DFT results

Formula	Symmetry	Case	Method	Remark	Result
MgVO3	Cmcm, #63	-	r²SCAN+U	-	elastic constant C44 19.5 GPa; elastic constant C55 24.5 GPa; elastic constant C66 19.3 GPa
AgZn2F5	Cmcm	-	DFT-r2SCAN	-	distance to the convex hull 34 meV per atom; cohesive energy Ec 3.48 eV per atom; ρ 5.38 g/cc
RbTbS2	R-3m, #166	holes in the valence band	DFT-HSE06	-	Seebeck coefficient (1e+18 cm⁻³ doping, 600 K) 654 μV/K; Seebeck coefficient (1e+19 cm⁻³ doping, 600 K) 456 μV/K; Seebeck coefficient (1e+20 cm⁻³ doping, 600 K) 262 μV/K; Seebeck coefficient (1e+21 cm⁻³ doping, 600 K) 100 μV/K
Fr2RbYbCl6	Fm-3m, #225	-	r²SCAN+rVV10	-	cell volume per atom 36 Å^3/atom
LaAu2Zn4	P4_2/mnm, #136	-	DFT-r2SCAN	-	absorption cross section per unit volume of a small sphere in water from 400 to 700 nm 15 μm²/μm³; absorption cross section per unit volume of a small sphere in water from 700 to 1350 nm 4.2 μm²/μm³
2H-NbS2	P6_3/mmc, #194	-	rev-vdW-DF2	-	frequency of the lowest Γ-point optical mode (negative values denote imaginary frequencies) 31.31 cm⁻¹
Cu5ZnAl2	I4/mmm, #139	-	DFT-r2SCAN	-	interband ε2 at 3 eV 14; interband ε2 at 5 eV 6.1
KSbO3	Fd-3m	-	DFT-r2SCAN	-	electric field gradient Vzz at K 9.37 ×10²¹ V/m²; EFG asymmetry parameter η at the K site 0.00; K NQCC (absolute value) 13.7 MHz; highest pure quadrupole resonance frequency of potassium 6.83 MHz; electric field gradient Vzz at Sb -2.32 ×10²¹ V/m²; EFG asymmetry parameter η at the Sb site 0.00
LaAu4Ge2	Cmmm	-	DFT-r2SCAN	-	absorption cross section per unit volume of a small sphere in water from 400 to 700 nm 18 μm²/μm³; absorption cross section per unit volume of a small sphere in water from 700 to 1350 nm 5.6 μm²/μm³
ThCl4	I4_1/amd, #141	-	r²SCAN+rVV10	-	electron effective mass for density of states calculations 26 m₀; effective density of states in the conduction band at room temperature 3.3e+21 cm⁻³; gap to the next-higher conduction band 0.00 eV; effective mass (holes) 1.1 m₀; valence-band density-of-states effective mass 1.4 m₀; effective density of states in the valence band at room temperature 4.1e+19 cm⁻³
TaTiPtAl3	P-3m1	P-3m1 order with 62% unlike pairs	PET-MAD-S 1.6 (machine-learned potential)	-	transverse elastic wave velocity in the polycrystal 3.341 km/s; θD from elastic constants 443.5 K
Cd4Al6O13	I-43m, #217	-	r²SCAN+rVV10	-	E_f -2.6 eV per atom
Mg4BiSbP2O12	Amm2, #38	-	MACE-MPA-0 (machine-learned potential)	-	cell volume per atom 13 Å^3/atom
C12H17NO4	C2/c	-	r²SCAN+rVV10	-	E_f -0.3 eV per atom
MgHfN2	I4_1/amd, #141	(1 0 1) surface plane, outermost layer MgN, subsurface HfN	DFT-r2SCAN	-	displacement of surface nitrogen atoms away from the middle of the slab -0.09 Å; displacement of surface magnesium atoms away from the middle of the slab -0.15 Å
Ni2PdCu9	P4/mmm, #123	-	DFT-r2SCAN	-	Ni 3d electron count per atom (filled states) 9.0; occupied Ni 3d band centre relative to EF -1.23 eV; Pd 4d electron count per atom (filled states) 9.5; occupied Pd 4d band centre relative to EF -3.04 eV; Cu 3d electron count per atom (filled states) 9.8; occupied Cu 3d band centre relative to EF -2.75 eV
cubic Ba3SnO(110)/cubic MgAl2O4(110)	-	-	r²SCAN+rVV10	this method failed a lab check: work of separation	ideal work of separation (W_sep) 1.20 J/m^2
Ba5Rh2	C2/c	-	DFT-r2SCAN	metallic, and in good metals electrons carry most of the heat	ratio of bulk to shear moduli (K/G) 2.58; longitudinal acoustic velocity 2.25 km/s; vt 1.14 km/s; mean sound speed 1.27 km/s; Debye temperature TD 112 K; minimum phonon thermal conductivity 0.22 W/(m K)
ordered Hg0.5Cd0.5Se0.5Te0.5	P-4m2, #115	-	DFT-r2SCAN	-	cell volume per atom 32 Å^3/atom
Mg3P2	P4_2/nmc, #137	-	r²SCAN+rVV10	-	magnetization M 0.0 Bohr magnetons per atom
C9H7BrCuN3O2	P-1, #2	-	r²SCAN+rVV10	-	computed lowest direct bandgap 1.18 eV
AgCuZrS3	Cmcm, #63	-	DFT-r2SCAN	-	effective mass of electrons along the crystallographic a axis 0.32 m₀; conduction-band effective mass along b 1.8 m₀; electron effective mass along c 7.2 m₀
CsBeBr3	R3m, #160	-	r²SCAN+rVV10	-	E_f -1.5 eV per atom
NdBiI6	C2, #5	-	r²SCAN+rVV10	-	minimum Bi–I interatomic distance 3.08 Å; minimum Nd–I interatomic distance 3.12 Å